Crystal	Symmetry	Method	Result
La2Sn2S3OCl2	Pm	MACE-MPA-0 (machine-learned potential)	unit cell volume (10 atoms) 310.6 Å³
Ti2CuAl	P3m1	r2SCAN+SOC	unit cell volume (Z = 1) 61.71 Å³
Sr2CoPd3Zn4	P-4m2	PET-OMat-S (machine-learned potential)	unit cell volume 198.1 Å³; number of formula units Z 1
Sn2Nb2O7	C2/m	GGA-PBEsol	unit cell volume (Z = 2) 306.0 Å³